compound & symmetry & functional & magnetization M [μ_B/atom] \\
\hline
Eu$_2$CoSi$_2$O$_7$ & P-42$_1$m & r2SCANh & 0.92 \\
NiHg2In2 & Pn-3m & r2SCAN & 0.00 \\
La$_2$AlO$_3$N & I4mm & HSE06 & 0.00 \\
Pb2Ru2O7 & P2/c & r2SCAN & 0.00 \\
La6Mn4P4O7 & R-3m & r2SCAN & 0.00 \\
Au$_2$ZrAl & Fm-3m & r2SCAN & 0.00 \\
actinium copper oxide AcCuO2 & R-3m & r2SCAN & 0.00 \\
Na$_2$Mg(CO$_3$)$_2$ & P-3 & r2SCAN & 0.00 \\